Computed values

Cs2FeSe2O6 in No. 166 | MACE-MPA-0 (machine-learned potential) | cell volume (hexagonal axes, 33 atoms) 624.8 Å³
TaSi5C6 in No. 156 | PBEsol | unit cell volume 131.4 Å³ | number of atoms in the cell 12 | volume per atom 10.95 Å³
aluminum monoxycarbide (Al2CO) in No. 122 | PBEsol | volume of the unit cell 179.6 Å³ | number of atoms in the cell 16 | volume per atom 11.23 Å³
Fe3Co2Ni in No. 10 | EAM (force field) (remark: doubtful: it relaxed to a cell whose proportions differ from the given one's by over 8%) | cell volume 68.53 Å³ | number of formula units Z 1
Li2MgI4 in No. 65 | PET-OMAD-S+D3(BJ) (machine-learned potential) | cell volume (Z = 2) 377.7 Å³
CGe in No. 12 | GFN1-xTB (tight binding) | unit cell volume (Z = 8) 204.2 Å³
PbZn15Sn16O48 in No. 146 | r2SCANh | volume of the conventional unit cell (hexagonal axes, Z = 3) 2714 Å³
sodium iodate (NaIO3) in No. 7 | r2SCAN+rVV10 | cell volume 159.8 Å³ | number of formula units Z 2